## W2IrRh (I4/mmm)
PBEsol results
elastic constant C13: 225.5 GPa
elastic constant C33: 588.7 GPa
elastic constant C44: 230.9 GPa
Drude plasma energy (mean over directions): 7.172 eV
Drude plasma energy (in the basal plane): 7.392 eV
Drude plasma energy (along c): 6.710 eV

## film of P4/nmm CaHI(001) on F-43m CdTe(100)
r²SCAN+rVV10 results
work of separation: 0.178 J/m²
shortest distance across: 3.42 Å
interface dipole: -0.281 eV

## Eu(SeO3)Cl (Pnma)
r²SCAN results
nearest neighbours (Se–O): 1.68 Å
nearest neighbours (Eu–O): 2.25 Å
nearest neighbours (Eu–Cl): 2.76 Å

## Li7TaO6 (R3), F on O's site, site 9b at 0.05 0.68 0.09
r²SCAN with HSE06 band edges results
transition level above valence band (+1/0): 5.22 eV
transition level below conduction band (+1/0): 0.88 eV

## hexagonal MnPtGa (P63/mmc)
r²SCAN results
unscreened plasma energy of free electrons: 6.71 eV
least unscreened plasma energy over polarisations: 6.57 eV
lowest plasmon: 14.84 eV
plasmonic quality −ε1/ε2 at 633 nm: 0.16
sunlight absorbed by an opaque piece: 37 %
daylight through a 10 nm film: 30 %

## YRuGa5 (P4/mmm)
r²SCAN results
volume: 18.0 Å³/atom

## Y2Pt8P (Amm2)
r²SCAN results
colour CIELAB (L*): 82
colour CIELAB (a*): 1
colour CIELAB (b*): 4
colour CIELAB (C*): 4

## PbZnSSe (R3m)
r²SCAN results
mean electron effective mass: 0.76 m_e

## SrPd2Bi3 (C2/m)
r²SCAN+rVV10 results
absorption of a small sphere in water (400 to 700 nm): 20 μm²/μm³
absorption of a small sphere in water (700 to 1350 nm): 4.6 μm²/μm³

## CoRh5 (P4/mmm)
r²SCAN + spin-orbit coupling results
magnetic anisotropy constant: 0.64 MJ/m³
magnetic anisotropy energy: 0.32 meV per magnetic atom

## MgB2C2 (Cmce), Vac_B, 8f (0, 0.09, 0.22)
r²SCAN with HSE06 band edges results
remark: further charges may be stable
emission width at 300 K (electron capture at charge 0): 0.40 eV

## TlCuSbSe3 (P2_1/m)
r²SCAN+rVV10 results
mean Bader charge (Tl): 0.57 e
mean Bader charge (Cu): 0.39 e
mean Bader charge (Sb): 1.08 e
mean Bader charge (Se): -0.68 e